Computed values

r2SCAN shifted to the HSE06 gap run on PbTi4(PO4)6 (R-3) finished: refractive index extrapolated to infinite wavelength = 1.86, ε_inf = 3.48, real part of the complex refractive index at 589 nm = 1.92, static electronic birefringence = 0.036, optical birefringence at 589 nm = 0.040, V-number = 23
r2SCAN+rVV10 run on As1 Sm1 Te1 (Pnma, #62) finished: Pugh ratio (K/G) = 1.51, longitudinal sound velocity = 4.21 km/s, transverse acoustic velocity = 2.50 km/s, average sound velocity = 2.77 km/s, Debye temperature θ_D = 278 K, κ_min = 0.58 W/mK
DFT (PBEsol) run on CrSnO4 (I-4m2), (100) surface, 3.8 Å film finished: DOS near E_F (about ±0.2 eV) = 0.514 states/eV per atom, spin polarization ratio near the Fermi energy = 100 %, maximum spin magnetic moment on a single atom = 1.534 μB
hybrid DFT (HSE06) run on rubidium hexaiodopalladate(IV) (I4/m, #87), (101) slab, film thickness 6.3 Å finished: surface ionization energy = 6.18 eV
DFT (r2SCAN) run on Al5 Bi3 O12 (Ia3̄d, #230) finished: ρ = 6.86 g/cm^3, energy above the convex hull of competing phases = 59 meV per atom, crystal binding energy relative to isolated atoms = 5.46 eV per atom
MVS run on Zn2Hg4SSe5 (P3m1) finished: hole effective mass (harmonic mean over directions) = 0.308 m_e
DFT (r2SCAN) run on Rb2Pt(IO3)6 (R-3) finished: hull distance = 0.0 meV per atom, crystal binding energy relative to isolated atoms = 3.03 eV per atom, ρ = 5.42 g/cm^3, DFT+SOC formation energy = -0.584 eV per atom
r2SCAN+U run on Ga2 I8 Pb1 U1 (P2/m, #10) finished: mean atomic volume = 44.2 Å^3/atom